First-principles data

Sr2Ir4ZnGe3 in P-4m2, No. 115 was studied in DFT-r2SCAN, where its plasma energy ħω_p equals 3.58 eV, its root mean square (RMS) electron velocity on the Fermi surface equals 5.22 ×10⁵ m/s, its resistivity–mean free path product (ρλ) equals 20.4 ×10⁻¹⁶ Ω m², its minimum plasma frequency equals 2.91 eV, its maximum Drude plasma frequency equals 3.87 eV and its resistivity scaling figure of merit ρλ for the best axis equals 17.4 ×10⁻¹⁶ Ω m². Sc2Ni3Cu in P63/mmc, No. 194 was studied in DFT-r2SCAN, where its plasma energy ħω_p equals 3.23 eV, its root mean square (RMS) electron velocity on the Fermi surface equals 3.26 ×10⁵ m/s, its resistivity–mean free path product (ρλ) equals 16.4 ×10⁻¹⁶ Ω m², its minimum plasma frequency equals 2.64 eV, its maximum Drude plasma frequency equals 4.16 eV and its resistivity scaling figure of merit ρλ for the best axis equals 10.1 ×10⁻¹⁶ Ω m². IrInGa2 in Cmcm, No. 63 was studied in DFT-r2SCAN, where its plasma energy ħω_p equals 4.55 eV, its root mean square (RMS) electron velocity on the Fermi surface equals 6.95 ×10⁵ m/s, its resistivity–mean free path product (ρλ) equals 17.7 ×10⁻¹⁶ Ω m², its minimum plasma frequency equals 3.02 eV, its maximum Drude plasma frequency equals 5.22 eV and its resistivity scaling figure of merit ρλ for the best axis equals 13.6 ×10⁻¹⁶ Ω m². Y6ON5 in C2/m, No. 12 was studied in DFT-r2SCAN, where its plasma energy ħω_p equals 3.92 eV, its root mean square (RMS) electron velocity on the Fermi surface equals 8.13 ×10⁵ m/s, its resistivity–mean free path product (ρλ) equals 26.2 ×10⁻¹⁶ Ω m², its minimum plasma frequency equals 3.83 eV, its maximum Drude plasma frequency equals 4.06 eV and its resistivity scaling figure of merit ρλ for the best axis equals 24.5 ×10⁻¹⁶ Ω m². Within r2SCAN+rVV10, Y8NTe3S3 in R-3m, No. 166 is found to have a plasma energy ħω_p of 2.19 eV, a root mean square (RMS) electron velocity on the Fermi surface of 3.46 ×10⁵ m/s, a resistivity–mean free path product (ρλ) of 38.8 ×10⁻¹⁶ Ω m², a minimum plasma frequency of 1.07 eV, a maximum Drude plasma frequency of 2.57 eV and a resistivity scaling figure of merit ρλ for the best axis of 28.5 ×10⁻¹⁶ Ω m². Within DFT-r2SCAN, Sc4Rh2Pd in R-3m, No. 166 is found to have a plasma energy ħω_p of 4.08 eV, a root mean square (RMS) electron velocity on the Fermi surface of 4.83 ×10⁵ m/s, a resistivity–mean free path product (ρλ) of 14.8 ×10⁻¹⁶ Ω m², a minimum plasma frequency of 4.05 eV, a maximum Drude plasma frequency of 4.13 eV and a resistivity scaling figure of merit ρλ for the best axis of 14.2 ×10⁻¹⁶ Ω m². Within DFT-r2SCAN, YCo2GeB in I4mm, No. 107 is found to have a plasma energy ħω_p of 4.42 eV, a root mean square (RMS) electron velocity on the Fermi surface of 4.61 ×10⁵ m/s, a resistivity–mean free path product (ρλ) of 12.4 ×10⁻¹⁶ Ω m², a minimum plasma frequency of 3.60 eV, a maximum Drude plasma frequency of 5.73 eV and a resistivity scaling figure of merit ρλ for the best axis of 7.33 ×10⁻¹⁶ Ω m². Within DFT-r2SCAN, Zr3Rh2Si3 in Cmcm is found to have a plasma energy ħω_p of 3.00 eV, a root mean square (RMS) electron velocity on the Fermi surface of 2.97 ×10⁵ m/s, a resistivity–mean free path product (ρλ) of 18.2 ×10⁻¹⁶ Ω m², a minimum plasma frequency of 2.94 eV, a maximum Drude plasma frequency of 3.06 eV and a resistivity scaling figure of merit ρλ for the best axis of 16.7 ×10⁻¹⁶ Ω m². KCeCuTe4 in P4/nmm, No. 129 was studied in r2SCAN+rVV10, where its plasma energy ħω_p equals 4.33 eV, its root mean square (RMS) electron velocity on the Fermi surface equals 8.28 ×10⁵ m/s, its resistivity–mean free path product (ρλ) equals 25.9 ×10⁻¹⁶ Ω m², its minimum plasma frequency equals 0.16 eV, its maximum Drude plasma frequency equals 5.30 eV and its resistivity scaling figure of merit ρλ for the best axis equals 17.4 ×10⁻¹⁶ Ω m². Cu2ZrTe3 in P21/m was studied in r2SCAN+rVV10, where its plasma energy ħω_p equals 0.31 eV, its root mean square (RMS) electron velocity on the Fermi surface equals 1.87 ×10⁵ m/s, its minimum plasma frequency equals 0.08 eV, its maximum Drude plasma frequency equals 0.51 eV and its resistivity scaling figure of merit ρλ for the best axis equals 439 ×10⁻¹⁶ Ω m². Within DFT-r2SCAN, ZrNb2Al2 in P4/mbm, No. 127 is found to have a plasma energy ħω_p of 4.06 eV, a root mean square (RMS) electron velocity on the Fermi surface of 4.42 ×10⁵ m/s, a resistivity–mean free path product (ρλ) of 13.6 ×10⁻¹⁶ Ω m², a minimum plasma frequency of 2.77 eV, a maximum Drude plasma frequency of 5.84 eV and a resistivity scaling figure of merit ρλ for the best axis of 6.79 ×10⁻¹⁶ Ω m². Rh2CuAl4 in P4/mmm was studied in DFT-r2SCAN, where its plasma energy ħω_p equals 6.93 eV, its root mean square (RMS) electron velocity on the Fermi surface equals 8.08 ×10⁵ m/s, its resistivity–mean free path product (ρλ) equals 8.59 ×10⁻¹⁶ Ω m², its minimum plasma frequency equals 6.55 eV, its maximum Drude plasma frequency equals 7.12 eV and its resistivity scaling figure of merit ρλ for the best axis equals 8.15 ×10⁻¹⁶ Ω m². Ti4ZnN2 in Cmcm, No. 63 was studied in DFT-r2SCAN, where its plasma energy ħω_p equals 3.02 eV, its root mean square (RMS) electron velocity on the Fermi surface equals 3.56 ×10⁵ m/s, its resistivity–mean free path product (ρλ) equals 19.8 ×10⁻¹⁶ Ω m², its minimum plasma frequency equals 1.96 eV, its maximum Drude plasma frequency equals 3.95 eV and its resistivity scaling figure of merit ρλ for the best axis equals 11.3 ×10⁻¹⁶ Ω m². Hf3MoZn2 in Cmmm was studied in DFT-r2SCAN, where its plasma energy ħω_p equals 2.73 eV, its root mean square (RMS) electron velocity on the Fermi surface equals 2.59 ×10⁵ m/s, its resistivity–mean free path product (ρλ) equals 18.5 ×10⁻¹⁶ Ω m², its minimum plasma frequency equals 2.24 eV, its maximum Drude plasma frequency equals 3.07 eV and its resistivity scaling figure of merit ρλ for the best axis equals 14.8 ×10⁻¹⁶ Ω m². Zr6ZnIn5 in Cmmm was studied in DFT-r2SCAN, where its plasma energy ħω_p equals 4.40 eV, its root mean square (RMS) electron velocity on the Fermi surface equals 4.93 ×10⁵ m/s, its resistivity–mean free path product (ρλ) equals 13.2 ×10⁻¹⁶ Ω m², its minimum plasma frequency equals 3.24 eV, its maximum Drude plasma frequency equals 4.91 eV and its resistivity scaling figure of merit ρλ for the best axis equals 11.0 ×10⁻¹⁶ Ω m². NiAu5 in Cmmm, No. 65 was studied in DFT-r2SCAN, where its plasma energy ħω_p equals 4.91 eV, its root mean square (RMS) electron velocity on the Fermi surface equals 5.78 ×10⁵ m/s, its resistivity–mean free path product (ρλ) equals 13.2 ×10⁻¹⁶ Ω m², its minimum plasma frequency equals 4.52 eV, its maximum Drude plasma frequency equals 5.32 eV and its resistivity scaling figure of merit ρλ for the best axis equals 12.6 ×10⁻¹⁶ Ω m².